Simulation summary

Y$_{3}$BiO$_{6}$ (space group R$\bar{3}$), $\mathrm{Mg_{i}}$ by r²SCAN, against HSE06's band edges -> donor level below the CBM 2.24 eV, acceptor level position above E$_{v}$ 2.49 eV, ionization energy of the deepest defect level, measured from the nearer band edge 1.60 eV
NaAgSnTe$_{2}$ (space group Pnma), $\mathrm{H_{i}}$ by r²SCAN+rVV10, against HSE06's band edges -> donor level below the CBM 0.71 eV, acceptor level position above E$_{v}$ 0.56 eV, ionization energy of the deepest defect level, measured from the nearer band edge 0.56 eV, defect formation energy of interstitial hydrogen in the +1 charge state for E$_{F}$ at the top of the valence band 1.12 eV